Cd$_{3}$(SeO$_{3}$)$_{2}$(SeO$_{4}$) (P2$_{1}$, no. 4) by r2SCAN meta-GGA -> effective mass of electrons 1.20 m0
Zr$_{8}$Pd$_{3}$Cu (P4/mmm, no. 123) by r2SCAN meta-GGA -> hyperbolic bandwidth 0.00 eV, interband ε$_{2}$ averaged over 800–2500 nm 40
TiHf$_{2}$VO$_{8}$ (C222, no. 21) by HSE12 -> maximum local spin moment 0.880 μ_B
Cs$_{2}$CdSn$_{3}$Se$_{8}$ (P2$_{1}$2$_{1}$2$_{1}$, no. 19), Co-for-Sn substitution, Wyckoff site 4a, x = 0.23, y = 0.43, z = 0.98 by r2SCAN+rVV10 with HSE06 band edges -> transition level ε(1+/0) measured from the VBM 0.43 eV, transition level ε(1+/0) measured down from the CBM 1.58 eV, transition level ε(0/1-) measured from the VBM 0.87 eV, transition level ε(0/1-) measured down from the CBM 1.15 eV, transition level ε(1-/2-) measured from the VBM 1.69 eV, transition level ε(1-/2-) measured down from the CBM 0.33 eV
V$_{2}$Si (Pnma, no. 62) by r2SCAN meta-GGA -> fractional change in magnetic moment per fractional change in volume 12.3, K 140 GPa
Na$_{2}$Cu$_{2}$ZrS$_{4}$ (001) surface (C2/m, no. 12), Na termination above S by r2SCAN meta-GGA -> outward relaxation of surface Na atoms relative to the slab center -0.48 Å
Tb$_{7}$FeI$_{12}$ (11$\bar{2}$0) surface (R$\bar{3}$, no. 148), I termination above I, from the bulk band edges by r2SCAN+rVV10 (remark: 4f levels left out) -> surface EA 3.88 eV
LiIrS$_{2}$ (P6$_{3}$/mmc, no. 194) by r2SCAN meta-GGA -> ρ$_{calc}$ 6.483 g/cc, average nearest-neighbor distance 2.487 Å, lattice parameter a 3.594 Å, cell parameter along the c axis 12.06 Å, average distance from the Li site to its 6 nearest neighbors 2.756 Å
GaAl2Te3 (C2/m) by r2SCAN+rVV10 -> average net Bader charge per Ga atom 0.50 e, average net Bader charge per Te atom -1.06 e
antifluorite Ca$_{2}$Sn by HSE06 hybrid DFT -> theoretical minimum vertical band gap 1.219 eV [experiment: Ca2Sn (Pnma): band gap 0.9 eV (298 K)]
MnCrB$_{4}$ (P6/mmm, no. 191), 2:2 superlattice by SevenNet-0 (machine-learned potential) -> elastic stiffness coefficient c$_{11}$ 494.8 GPa, elastic stiffness coefficient c$_{12}$ 355.9 GPa, elastic stiffness coefficient c$_{13}$ 175.3 GPa, elastic stiffness coefficient c$_{33}$ 246.8 GPa, elastic stiffness coefficient c$_{44}$ 0.05 GPa
CdZn3S4 (P-43m), interstitial Zn by r2SCAN with HSE06 band edges (remark: further charges may be stable) -> transition level ε(2+/0) measured from the VBM 2.62 eV, transition level ε(2+/0) measured down from the CBM 0.32 eV
Ca$_{2}$Au$_{3}$Ga (Cm, no. 8) by r2SCAN+SOC -> density of states within about 0.2 eV of the Fermi energy 0.517 states/eV per atom
BaSrCu$_{2}$O$_{4}$ (P4/mmm, no. 123), start: r²SCAN+U by G0W0 from r2SCAN+U -> QP energy gap E$_{g}$ (G0W0, r2SCAN+U starting point) 1.73 eV, G0W0/r2SCAN+U lowest spin-allowed direct bandgap 2.23 eV, conduction-band-edge exchange splitting Δ$_{ex}$ (G₀W₀/r²SCAN+U) 0.00 eV, VBM spin splitting from G0W0 with an r2SCAN+U starting point 0.00 eV
CaAl$_{2}$S$_{4}$ (I4/m, no. 87) by DFT (PBEsol) -> lowest optical phonon frequency at Γ (imaginary shown as negative) -82.89 cm-1
DyH3 (P-3c1) by r2SCAN + SOC (remark: The undoped crystal's own electrons and holes change the coefficient by 10 μV/K or more up to 10¹⁹ per cm³ at 300 K, up to 10¹⁹ at 600 K and up to 10²⁰ at 900 K, and the second set's often at heavier doping and lower temperature too. Those values hang on the gap, and on giving electrons and holes the same relaxation time. r2SCAN can close a real gap. In the DFT code and without spin-orbit coupling, HSE06 gives these bands a gap of 0.22 eV) -> intrinsic σ/τ along the a axis at 300 K 1.3 ×10¹⁸ per Ω m s, intrinsic σ/τ along the a axis at 600 K 2.6 ×10¹⁸ per Ω m s, intrinsic σ/τ along the a axis at 900 K 4.3 ×10¹⁸ per Ω m s, intrinsic σ/τ along c at 300 K 1.3 ×10¹⁸ per Ω m s, intrinsic σ/τ along c at 600 K 2.7 ×10¹⁸ per Ω m s, intrinsic σ/τ along c at 900 K 4.4 ×10¹⁸ per Ω m s